DFT results

formula; space group; method; remark; result
Fe3Th; R-3m; GGA-PBEsol; -; unit cell volume (hexagonal axes, 36 atoms) 541.9 Å³
B3Cd4O10Y; Cm; SCAN; -; cell volume (Z = 2) 425.9 Å³
GeS; P63mc; rev-vdW-DF2; -; "volume of the conventional unit cell 89.39 Å³; number of formula units Z 2"
RbNaMg2Bi2; P4mm; PET-MAD-S 1.6 (machine-learned potential); -; "conventional cell volume 202.0 Å³; number of formula units Z 1"
In2NP; R3m; vdW-DF-cx; -; conventional cell volume (hexagonal axes, Z = 3) 248.6 Å³
Mg3SeTe5Zn3; P3m1; PET-MAD-S 1.6 (machine-learned potential); -; unit-cell volume (Z = 1) 359.8 Å³
LiNbO2; R3m; r²SCAN; -; cell volume V (hexagonal axes, Z = 3) 115.4 Å³
Sr3NbFe2O9; P-3m1; r²SCAN; doubtful; "volume of the conventional unit cell 181.6 Å³; number of atoms in the cell 15; volume per atom 12.11 Å³"
CdHgMg2SSe3; Amm2; LAK; -; "cell volume V 442.5 Å³; number of formula units Z 2; volume per atom 27.66 Å³"
Bi2BrCl; C2/m; r2SCAN+rVV10; -; cell volume (16 atoms) 522.1 Å³
BaGeMg; P4/nmm; MACE-MPA-0 (machine-learned potential); -; "unit cell volume 175.4 Å³; number of atoms in the cell 6; volume per atom 29.24 Å³"
CaGeIr2Si; I4mm; HISS; -; cell volume V (10 atoms) 169.9 Å³